Computed values

## orthorhombic MnNiO₄Ru [Imma, no. 74]
r2SCAN+U results
density: 5.89 g/cm³
energy above competing phases: 27 meV/atom

## Ta3ZnN [Cmcm]
DFT (LDA) results
density of states within about 0.2 eV of the Fermi level: 0.397 states/eV per atom

## jeppeite (K2Ti6O13) [C2/m], (20-1) surface, ending in K (out of KO) over O, O (out of KO) and Ti, from the bulk band edges
DFT-HSE06 results
surface ionization energy: 5.9 eV

## cubic H₂Ti
DFT-r2SCAN results
mean Bader basin volume (Ti): 9.6 Å³
mean Bader basin volume (H): 5.9 Å³

## orthorhombic La₃SbSn [Cmmm, no. 65]
r2SCAN+rVV10 results
plasma frequency: 1.24 eV
rms Fermi velocity: 2.48 ×10⁵ m/s
resistivity times mean free path: 87.0 ×10⁻¹⁶ Ω m²
lowest plasma frequency: 1.00 eV
highest plasma frequency: 1.51 eV
resistivity times mean free path along best axis: 60.9 ×10⁻¹⁶ Ω m²

## orthorhombic AsCuTe [Pnma, no. 62], (100) facet
r2SCAN+rVV10 results
work function: 4.5 eV

## Al2SiO5 [Cmcm]
DFT-r2SCAN results
static dielectric constant: 11
experiment: Al2SiO5 (sillimanite, Pnma): static permittivity 9.29

## tetragonal Pt₃V₂Zn [P4/mmm, no. 123]
DFT-PBEsol results
remark: without LO-TO splitting
highest zone-center phonon: 310 cm-1

## monoclinic CsK₂P₄Rb₂ [C2/m, no. 12]
r2SCAN+rVV10 results
nearest neighbours (P–P): 2.18 Å
nearest neighbours (K–P): 3.34 Å
nearest neighbours (Rb–P): 3.43 Å
nearest neighbours (Cs–P): 3.65 Å

## hexagonal AlGe₃N₅ [P6₃/m, no. 176]
DFT-r2SCAN results
density: 4.93 g/cm³
energy above competing phases: 76 meV/atom
cohesive energy: 4.77 eV/atom

## monoclinic Al₄O₈Ti [C2/m, no. 12]
MACE-MPA-0 (machine-learned potential) results
lowest optical phonon at the zone centre (negative if imaginary): 70.16 cm⁻¹

## monoclinic C₅Ca₄CuNi₂ [C2/m, no. 12]
DFT-r2SCAN results
absorption of a small sphere in water (400 to 700 nm): 19 μm²/μm³
absorption of a small sphere in water (700 to 1350 nm): 7.8 μm²/μm³